Simulation summary

| crystal | symmetry | theory | result |
|---|---|---|---|
| YSi2N3 | P6322 | r2SCAN meta-GGA | V/N 12.7 Å³/atom |
| Ra<sub>2</sub>MnNbO<sub>6</sub> | I4/mmm | r2SCAN+U | E<sub>hull</sub> 29 meV atom⁻¹; theoretical density 8.17 g cm⁻³; formation energy with SOC -2.901 eV/atom |
| α-Na<sub>2</sub>S<sub>2</sub> | - | r2SCAN meta-GGA | r2SCAN-calculated gap in the absence of spin-orbit effects 1.19 eV |
| Ti3PtGa2 | P4/mmm | r2SCAN meta-GGA | minimum Ti–Pt interatomic distance 2.77 angstrom; minimum Ti–Ga interatomic distance 2.80 angstrom |
| Rh<sub>7</sub>Al | Fm-3m | HSE03 | density of electronic states g(E) within roughly 0.4 eV on either side of the Fermi level 0.687 states/eV per atom |
| ScPtZn | Cmcm | r2SCAN meta-GGA | dω/dP of the highest-frequency phonon 3.3 cm-1/GPa; Grüneisen constant of the highest-frequency vibration 1.77; lowest mode Grüneisen constant from 50 cm-1 upwards 0.0; incompressibility 131 GPa |
| cubic NaBr (110)/tetragonal CdGeAs<sub>2</sub> (110), coincidence cell 2 | - | r2SCAN+rVV10 with HSE06 band edges | hole barrier from the film into the substrate -2.91 eV; electron barrier from the substrate into the film 1.97 eV |
| HfN (10-10) surface | P6<sub>3</sub>/mmc | r2SCAN meta-GGA | surface energy 2.15 J/m² |
| La5Si3O13 | P63/m | r2SCAN meta-GGA | V<sub>zz</sub>(Si) -0.74 ×10²¹ V/m²; electric field gradient asymmetry η at the silicon nucleus 0.66 |
| Li<sub>2</sub>CaMoF<sub>8</sub> | I-4 | HSE06 hybrid DFT | computed smallest direct band-gap energy E<sub>g</sub>,dir 4.03 eV |
| Ga<sub>2</sub>Ge<sub>2</sub>O<sub>7</sub> (011) surface | P-1 | r2SCAN meta-GGA | surface energy 1.20 J/m² |
| Fm-3m Mg2Ge(111) on P-31m InSiTe3(0001) | - | r2SCAN+rVV10 with HSE06 band edges | hole barrier from the film into the substrate 0.63 eV; electron barrier from the substrate into the film 0.18 eV |